First-principles data

KNp(AsO4)2 (C2/m) | r2SCAN | electron band mass 5.70 mₑ